Calculated properties

Within r2SCAN, Nb₅Ir (space group Cmmm, No. 65) is found to have a conventional cell volume of 206.3 Å³ and a number of atoms in the cell of 12.

Sr₂CeO₄ (space group Pbam, No. 55) was studied in r²SCAN+U, where its unit-cell volume (Z = 2) equals 228.8 Å³.